First-principles data

When FrKAu₂ (Amm2, no. 38) is calculated with DFT (r2SCAN), the electron density of states mass is 0.40 m_e, the effective density of conduction states at 300 K is 6.4e+18 per cm³, the distance to the next conduction band is 1.70 eV, the hole mass is 0.49 m_e, the hole density of states mass is 0.76 m_e and the effective density of valence states at 300 K is 1.7e+19 per cm³.
We ran hybrid DFT (HSE06) on SrYCuSeS2 (Cmcm) and found that its calculated band gap is 2.12 eV.
When conduction-band electrons in Bi₂Ge₃O₉ (P6₃/m, no. 176) is calculated with HSE06+SOC, the Seebeck coefficient at 900 K (doping 1e+18 per cm³) is -707 μV/K, the Seebeck coefficient at 900 K (doping 1e+19 per cm³) is -509 μV/K, the Seebeck coefficient at 900 K (doping 1e+20 per cm³) is -313 μV/K and the Seebeck coefficient at 900 K (doping 1e+21 per cm³) is -130 μV/K.
We ran DFT (r2SCAN) on HfNi₆Ge₄ (P6̄m2, no. 187) and found that its absorption of a small sphere in water (400 to 700 nm) is 14 μm²/μm³ and its absorption of a small sphere in water (700 to 1350 nm) is 4.9 μm²/μm³.
We ran r²SCAN+U on InVO(PO4) (P-1) (at 600 K) and found that its lattice thermal conductivity is 2.9 W/(m K), its isotopically pure lattice thermal conductivity is 2.9 W/(m K), its lattice thermal conductivity in 100 nm grains is 2.3 W/(m K), its lattice thermal diffusivity is 0.91 mm²/s, its isochoric heat capacity is 3.15 MJ/(m³ K) and its heat capacity weighted anharmonic linewidth percent of frequency is 3.6.
We ran r²SCAN+rVV10 on TlIn₂P₃S₁₂ (C2, no. 5) and found that its formation energy is -0.42 eV/atom.
When HfRu3Al2 (P4/mmm) is calculated with DFT (r2SCAN), the mean interband ε2 from 800 to 2500 nm is 12.
We ran hybrid DFT (HSE06) on Ti₂PtNiGe₂ (R3m, no. 160) and found that its mean electron effective mass is 1.56 m_e.
We ran DFT (PBEsol) on the (010) surface of Hf6VZn5 (Cmmm) (6.9 Å film) and found that its work function is 4.34 eV.
We ran hybrid DFT (HSE06) on SrY2Ge2 (P4/mbm) and found that its calculated band gap is 0.00 eV.
When NbCo3NiAg (R3m) is calculated with DFT-LDA, the net magnetic moment is 0.28 μB/atom.
When Mg₃Y₃PtCu₂ (P6̄2m, no. 189) (P = 4 GPa) is calculated with DFT (r2SCAN), the change in volume is -5.066 %.
When La₄IrSn₃ (Pmm2, no. 25) is calculated with DFT (r2SCAN), the resistivity times mean free path along worst axis is 34.7 ×10⁻¹⁶ Ω m².
When Au₂Al₂Bi (I4/mmm, no. 139) is calculated with DFT (r2SCAN), the mean Bader charge (Au) is -2.09 e, the mean Bader charge (Al) is 1.86 e and the mean Bader charge (Bi) is 0.46 e.
We ran r²SCAN+rVV10 on LaTeF (P4/nmm) and found that its shear modulus is 38 GPa and its Young's modulus is 96 GPa.
When Y₂Co₄Ge₃P (P4mm, no. 99) is calculated with DFT (r2SCAN), the log moment slope with log volume is 2.85 and the hydrostatic bulk modulus is 140 GPa.